First-principles data

Al4As2PSb [I-4] by r2SCAN meta-GGA => ΔHf -0.54 eV atom⁻¹